Computed values

At the r2SCAN level, Cu2PdIn in F-43m shows a distance to the convex hull of 99 meV/atom, a cohesive energy Ec of 3.76 eV/atom, a total DOS at the Fermi energy of 0.32 per eV per atom, a bare linear specific-heat coefficient γb of 3.00 mJ/(mol K²) and a density ρ of 9.87 g/cm3.
At the r2SCAN level, VPt6In in P4/mmm shows a distance to the convex hull of 0.0 meV/atom, a cohesive energy Ec of 5.65 eV/atom, a total DOS at the Fermi energy of 0.64 per eV per atom, a bare linear specific-heat coefficient γb of 12.08 mJ/(mol K²), a density ρ of 17.94 g/cm3 and a ΔEf with SOC of -0.485 eV/atom.
At the PBEsol level, calcite-type cadmium carbonate (CdCO3) (at 3 GPa) shows a lowest optical phonon frequency at Γ (imaginary shown as negative) of 76.20 cm⁻¹, an orientation-averaged linear thermal expansion coefficient αL(300 K) of 6.528 ppm/K, a thermodynamic Grüneisen parameter γth at room temperature of 0.883, a Cp at room temperature of 80.90 J/(mol K) and a S_298.15 of 95.90 J/(mol K). In the lab, CdCO3 (R-3c) at ambient pressure shows a linear thermal expansion coefficient of -2.13 10⁻⁶/K (along a), a heat capacity of 82.4 J/(mol K) (298 K) and a standard entropy of 25.2 cal/(mol K) (298 K).
At the r2SCAN level, La5Rh2Sn in I4/mcm shows a distance to the convex hull of 22 meV/atom, a cohesive energy Ec of 4.94 eV/atom, a total DOS at the Fermi energy of 0.82 per eV per atom, a bare linear specific-heat coefficient γb of 15.44 mJ/(mol K²), a density ρ of 7.26 g/cm3 and a ΔEf with SOC of -0.720 eV/atom.
At the r2SCAN level, CoNi2PdN in P4/mmm shows a distance to the convex hull of 1 meV/atom, a cohesive energy Ec of 4.60 eV/atom, a total DOS at the Fermi energy of 0.82 per eV per atom, a bare linear specific-heat coefficient γb of 9.60 mJ/(mol K²) and a density ρ of 9.14 g/cm3.
According to r²SCAN+rVV10, Mg2Te3 in C2/c has a heat capacity at constant volume (50 K) of 53.0 J/(mol K), a heat capacity at constant volume (100 K) of 90.5 J/(mol K), a heat capacity at constant volume (200 K) of 113.5 J/(mol K), a heat capacity at constant volume (298 K) of 119.5 J/(mol K), a heat capacity at constant volume (600 K) of 123.5 J/(mol K) and a heat capacity at constant volume (1000 K) of 124.0 J/(mol K).
At the PBEsol+DMFT level, TiW2CN2 in P3m1 shows an electronic specific-heat coefficient γ of 6.144 mJ/(mol K²).
At the r2SCAN level, PdPtCuAl in F-43m shows a distance to the convex hull of 6 meV/atom, a cohesive energy Ec of 5.01 eV/atom, a total DOS at the Fermi energy of 0.37 per eV per atom, a bare linear specific-heat coefficient γb of 3.48 mJ/(mol K²), a density ρ of 11.91 g/cm3 and a ΔEf with SOC of -0.677 eV/atom.
At the r2SCAN level, TaMnFe in Imma shows a cohesive energy Ec of 5.37 eV/atom, a total DOS at the Fermi energy of 0.51 per eV per atom, a bare linear specific-heat coefficient γb of 3.63 mJ/(mol K²), a density ρ of 11.89 g/cm3 and a ΔEf with SOC of -0.093 eV/atom.
According to PBEsol+DMFT, the (10-10) Nb2CoNi3 surface in P6_3/mmc (4.1 Å slab) has an electronic specific-heat coefficient γ of 33.078 mJ/(mol K²).
At the r²SCAN+rVV10 level, CsCuUTe4 in P2_1/m shows a distance to the convex hull of 48 meV/atom, a cohesive energy Ec of 3.78 eV/atom, a total DOS at the Fermi energy of 0.16 per eV per atom, a bare linear specific-heat coefficient γb of 2.59 mJ/(mol K²), a density ρ of 6.73 g/cm3 and a ΔEf with SOC of -0.789 eV/atom.
At the r2SCAN level, LuNi4Sn in F-43m shows a distance to the convex hull of 8 meV/atom, a cohesive energy Ec of 4.73 eV/atom, a total DOS at the Fermi energy of 0.69 per eV per atom, a bare linear specific-heat coefficient γb of 9.84 mJ/(mol K²), a density ρ of 10.56 g/cm3 and a ΔEf with SOC of -0.367 eV/atom.
At the r²SCAN+rVV10 level, CaSbTe2 in P4/mmm shows a distance to the convex hull of 105 meV/atom, a cohesive energy Ec of 3.42 eV/atom, a total DOS at the Fermi energy of 0.34 per eV per atom, a bare linear specific-heat coefficient γb of 3.20 mJ/(mol K²), a density ρ of 5.47 g/cm3 and a ΔEf with SOC of -0.907 eV/atom.
According to PBEsol+DMFT, TiCuAl4 in Cmmm has an electronic specific-heat coefficient γ of 8.856 mJ/(mol K²).
At the r²SCAN+rVV10 level, In2Sn2Bi in P-3m1 shows a distance to the convex hull of 138 meV/atom, a cohesive energy Ec of 2.83 eV/atom, a total DOS at the Fermi energy of 0.52 per eV per atom, a bare linear specific-heat coefficient γb of 6.15 mJ/(mol K²), a density ρ of 8.19 g/cm3 and a ΔEf with SOC of 0.124 eV/atom.
According to r²SCAN+rVV10, amorphous Si63Al27B10 oxide (remark: a learned potential made the glass) has a S_vib at room temperature of 1.68 k_B per atom and a ZPE of 104 meV/atom.
According to r²SCAN+rVV10, Ba6TeS5 in C2/m has a heat capacity at constant volume (50 K) of 132 J/(mol K), a heat capacity at constant volume (100 K) of 229 J/(mol K), a heat capacity at constant volume (200 K) of 278 J/(mol K), a heat capacity at constant volume (298 K) of 289 J/(mol K), a heat capacity at constant volume (600 K) of 296 J/(mol K) and a heat capacity at constant volume (1000 K) of 299 J/(mol K).
According to r2SCAN, YNi6Ga4 in P-6m2 has a distance to the convex hull of 42 meV/atom, a cohesive energy Ec of 4.38 eV/atom, a total DOS at the Fermi energy of 0.62 per eV per atom, a bare linear specific-heat coefficient γb of 16.1 mJ/(mol K²) and a density ρ of 8.04 g/cm3.
At the r2SCAN level, Sr2CaPt7Al2 in R-3m shows a distance to the convex hull of 8 meV/atom, a cohesive energy Ec of 5.43 eV/atom, a total DOS at the Fermi energy of 0.36 per eV per atom, a bare linear specific-heat coefficient γb of 10.2 mJ/(mol K²), a density ρ of 11.96 g/cm3 and a ΔEf with SOC of -1.009 eV/atom.
At the PBEsol+DMFT level, the (001) surface of ScNbSi in P4/nmm (14.6 Å film) shows an electronic specific-heat coefficient γ of 10.674 mJ/(mol K²).
According to PET-OMAD-S (machine-learned potential), YScSb2 in R-3m has a lowest optical phonon frequency at Γ (imaginary shown as negative) of 122.5 cm⁻¹, an orientation-averaged linear thermal expansion coefficient αL(300 K) of 11.62 ppm/K, a basal-plane linear expansion coefficient α⊥ at room temperature of 14.64 ppm/K, an αc at room temperature of 5.590 ppm/K, a thermodynamic Grüneisen parameter γth at room temperature of 1.517 and a Cp at room temperature of 97.32 J/(mol K).
According to r²SCAN+rVV10, Ba5CrN5 in C2/m has a heat capacity at constant volume (50 K) of 79 J/(mol K), a heat capacity at constant volume (100 K) of 143 J/(mol K), a heat capacity at constant volume (200 K) of 204 J/(mol K), a heat capacity at constant volume (298 K) of 231 J/(mol K), a heat capacity at constant volume (600 K) of 261 J/(mol K) and a heat capacity at constant volume (1000 K) of 268 J/(mol K).
According to r2SCAN, NbWAl6 in P4/mmm has a distance to the convex hull of 33 meV/atom, a cohesive energy Ec of 4.80 eV/atom, a total DOS at the Fermi energy of 0.38 per eV per atom, a bare linear specific-heat coefficient γb of 7.12 mJ/(mol K²), a density ρ of 5.95 g/cm3 and a ΔEf with SOC of -0.297 eV/atom.
At the r2SCAN level, LaYAg4 in Cmmm shows a distance to the convex hull of 52 meV/atom, a cohesive energy Ec of 3.51 eV/atom, a total DOS at the Fermi energy of 0.44 per eV per atom, a bare linear specific-heat coefficient γb of 6.24 mJ/(mol K²) and a density ρ of 8.02 g/cm3.
According to r2SCAN, LaAg2Ga2 in P4/nmm has a distance to the convex hull of 72 meV/atom, a cohesive energy Ec of 3.49 eV/atom, a total DOS at the Fermi energy of 0.61 per eV per atom, a bare linear specific-heat coefficient γb of 7.15 mJ/(mol K²) and a density ρ of 7.75 g/cm3.
At the PBEsol+DMFT level, V3PtB4 in Pmmm shows an electronic specific-heat coefficient γ of 20.656 mJ/(mol K²).
At the PBEsol+DMFT level, ZrV2S4Se2 in P-3m1 (biaxially strained by -2.25% in the (0001) plane) shows an electronic specific-heat coefficient γ of 39.546 mJ/(mol K²).
According to r2SCAN, Eu3Ga5 in Cmcm has a distance to the convex hull of 0.0 meV/atom, a cohesive energy Ec of 3.21 eV/atom, a total DOS at the Fermi energy of 0.54 per eV per atom, a bare linear specific-heat coefficient γb of 10.16 mJ/(mol K²) and a density ρ of 7.18 g/cm3.
At the r2SCAN level, CsCl-type zirconium cobalt (ZrCo) shows a phonon entropy Sph(50 K) of 4.4 J/(mol K), a phonon entropy Sph(100 K) of 19.8 J/(mol K), a phonon entropy Sph(200 K) of 47.0 J/(mol K), a phonon entropy Sph(298 K) of 65.4 J/(mol K), a phonon entropy Sph(600 K) of 99.2 J/(mol K) and a phonon entropy Sph(1000 K) of 124.6 J/(mol K).
According to r2SCAN, CuScOTe in P4/nmm has a phonon entropy Sph(50 K) of 16.8 J/(mol K), a phonon entropy Sph(100 K) of 46.8 J/(mol K), a phonon entropy Sph(200 K) of 94.4 J/(mol K), a phonon entropy Sph(298 K) of 128.4 J/(mol K), a phonon entropy Sph(600 K) of 193.6 J/(mol K) and a phonon entropy Sph(1000 K) of 243.6 J/(mol K).
According to r²SCAN+rVV10, a-Si:H (42 at.% H, ρ = 1.881 g/cm³) (remark: a learned potential made the glass) has a S_vib at room temperature of 1.78 k_B per atom and a ZPE of 123 meV/atom.
At the r2SCAN level, BaNiHfS3 in Cmcm shows a distance to the convex hull of 54 meV/atom, a cohesive energy Ec of 5.38 eV/atom, a total DOS at the Fermi energy of 0.09 per eV per atom, a bare linear specific-heat coefficient γb of 1.26 mJ/(mol K²), a density ρ of 6.39 g/cm3 and a ΔEf with SOC of -1.727 eV/atom.